DFT results

ZrFeP in Pnma, Zr 3d core level, reference: zirconium, in space group 194
functional: r²SCAN
binding energy from the Fermi level: 179.00 eV
binding energy shift: 0.20 eV
initial state part of the shift: 0.02 eV
screening part of the shift: 0.18 eV